C10H12As2 in P-1; rVV10; unit cell volume (Z = 2): 507.4 Å³